Simulation summary

HSE06 hybrid DFT predicts that Fr2NaLiSe2 (space group P-4m2) (+1.5% uniaxial strain parallel to [100]) has an optical absorption threshold at 10 per micron of 3.871 eV, a spectral reflectance at 589 nm of 13.07 %, a real refractive index (589 nm) of 2.133, a 589 nm extinction coefficient of 0.000, a real refractive index (193 nm) of 1.700 and a 193 nm extinction coefficient of 1.499.
r2SCAN meta-GGA gives carborundum (space group P3m1) ([1-100] axis strained by +2%, remaining dimensions unchanged) an optical absorption threshold at 10 per micron of 5.070 eV, a spectral reflectance at 589 nm of 20.53 %, a real refractive index (589 nm) of 2.657, a 589 nm extinction coefficient of 0.000, a real refractive index (193 nm) of 4.010 and a 193 nm extinction coefficient of 1.268. In the lab, unstrained SiC (6H, P63mc) shows a refractive index of 2.53 (at 2431 nm, interference).
r2SCAN+rVV10 gives Lu2Ge2O5 (space group P-3m1) (in the Sc2Ge2O5 lattice) (remark: doubtful: the k-mesh, or the interpolation on it, may be too coarse) an optical absorption threshold at 10 per micron of 2.555 eV.
GGA-PBEsol gives Ti4Co3IrBi4 (space group P-43m) an optical absorption threshold at 10 per micron of 1.545 eV, a spectral reflectance at 589 nm of 61.81 %, a 589 nm extinction coefficient of 4.095, a real refractive index (193 nm) of 1.555 and a 193 nm extinction coefficient of 2.137.
mBJ gives Ba3As2S8 (space group P-3m1) (-0.75% (0001) biaxial strain) an optical absorption threshold at 10 per micron of 3.702 eV, a spectral reflectance at 589 nm of 16.38 %, a real refractive index (589 nm) of 2.360, a 589 nm extinction coefficient of 0.000, a real refractive index (193 nm) of 2.707 and a 193 nm extinction coefficient of 1.706.
HSE06+D3(BJ) predicts that Ta3SBr7 (space group Cm) (-1.5% uniaxial strain parallel to [010]) has an optical absorption threshold at 10 per micron of 1.719 eV, a spectral reflectance at 589 nm of 14.59 %, a real refractive index (589 nm) of 2.212, a 589 nm extinction coefficient of 0.205, a real refractive index (193 nm) of 2.408 and a 193 nm extinction coefficient of 0.814.